We ran hybrid DFT (HSE06) on a Si-on-Ga substitution (Si<sub>Ga</sub>) in Ba<sub>2</sub>GaMg<sub>2</sub> (P-1, triclinic) (1 in every 6 substituted) and found that its density of states within about 0.4 eV of the Fermi level is 0.511 states/eV per atom.
When the CaO<sub>4</sub>Y (0 1 0) surface (Cm, monoclinic) is calculated with DFT (r2SCAN), the surface energy is 0.97 J/m2.